Formula  Symmetry  Case  Functional  Remark  Result  experiment
In3PS3  Cmc21, #36  -  r2SCAN  -  density 4.15 g/cm³; energy above competing phases 47 meV/atom; cohesive energy 3.39 eV/atom  In3PS3 (cubic): density = 4.99 g/cm³
Ba2Zn4GaSi3  P-4m2, #115  -  r2SCAN  -  electrons per atom (filled shells, Ba 5p) 6.0; band centre from the Fermi level (filled shells, Ba 5p) -13.26 eV; electrons per atom (filled shells, Zn 3d) 10; band centre from the Fermi level (filled shells, Zn 3d) -7.44 eV; electrons per atom (filled shells, Ga 4s) 1.6; band centre from the Fermi level (filled shells, Ga 4s) -5.84 eV  -
Hf2NbB6  P6/mmm, #191  -  r2SCAN  -  resistivity times mean free path along worst axis 10.3 ×10⁻¹⁶ Ω m²  -
MnIr4 (001) surface  I4/m, #87  7.6 Å film  PBEsol  not the ground state  work function 5.36 eV  -
AgInTe0.5S1.5  I-42d, #122  statistically disordered mixed crystal  r2SCAN+rVV10  -  mixing energy 17.2 meV/atom; interaction parameter 0.184 eV per shared site; density 5.30 g/cm³; volume above Vegard's law -0.6 %  -
K3AlP2  Ibam, #72  -  r2SCAN+D4  without LO-TO splitting  top optical phonon 374 cm⁻¹  -
KMnInCl4  P21/m, #11  -  r2SCAN+U+rVV10  -  energy above hull 80 meV/atom; density 2.89 g/cm³  -
KPb2UBr8  P2/m  -  r2SCAN+U  -  electron density of states mass 1.2 m_e; effective density of conduction states at 300 K 3.2e+19 per cm³; distance to the next conduction band of its spin 0.22 eV; distance to the conduction bottom of the other spin 0.03 eV; hole density of states mass 17 m_e; effective density of valence states at 300 K 1.7e+21 per cm³  -